{"formula": "P4/mmm TiAl(101) on Pm-3m CoGa(110)", "xc": "r2SCAN+rVV10", "interface separation energy [J m⁻²]": 3.52, "smallest cross-interface atomic separation [Å]": 2.37, "work function of TiAl minus that of CoGa [eV]": -0.60}